crystal & space group & functional & hull distance [meV per atom] & energy of cohesion [eV/atom] & Fermi-level density of states [per eV per atom] & unenhanced Sommerfeld coefficient γ [mJ/(mol K²)] & D$_{calc}$ [g/cm³] & ΔH$_f$ (incl. SOC) [eV/atom] \\
\hline
MgAu$_6$Zn$_5$ & Cmmm & r2SCAN & 9 & 2.76 & 0.23 & 6.4 & 13.35 & -0.295 \\